Computed values

KMnH3 (Pm-3m)
functional: DFT (PBEsol)
volume of the unit cell (Z = 1): 58.49 Å³

CaAu2Si2 (I4/mmm)
functional: r2SCAN+rVV10
volume of the unit cell: 186.9 Å³
number of formula units Z: 2
volume per atom: 18.69 Å³

Zr2Mo3WO16 (P1)
functional: DFT (PBEsol)
volume of the unit cell: 283.4 Å³
number of atoms in the cell: 22

In3GaAs3P (R3m)
functional: PET-OMat-S (machine-learned potential)
volume of the unit cell (hexagonal axes): 658.5 Å³
number of formula units Z: 3

HgBr2 (Cmc21)
functional: SevenNet-l3i5+D3(BJ) (machine-learned potential)
volume of the unit cell: 381.1 Å³
number of formula units Z: 4
volume per atom: 31.76 Å³

LiMg4GaO6 (C2/m)
functional: HSE06 hybrid DFT
volume of the unit cell: 217.7 Å³
number of atoms in the cell: 24

Ag2HgSiSTe3 (Cm)
functional: TM
volume of the unit cell: 442.9 Å³
number of formula units Z: 2
volume per atom: 27.68 Å³

Zr3Fe2Au (P4/mmm)
functional: PET-OMat-S (machine-learned potential)
volume of the unit cell: 104.2 Å³
number of formula units Z: 1

TiTaFePt (F-43m)
functional: EAM (force field)
volume of the unit cell (16 atoms): 244.0 Å³

Cs3KRe2N6 (Aem2)
functional: r2SCAN meta-GGA
volume of the unit cell: 1111 Å³
number of formula units Z: 4

MgBrCl (P3m1)
functional: r2SCAN+rVV10
volume of the unit cell: 72.81 Å³
number of formula units Z: 1

HfAgCu (P4/mmm)
functional: optPBE-vdW
volume of the unit cell (Z = 2): 103.0 Å³
volume per atom: 17.16 Å³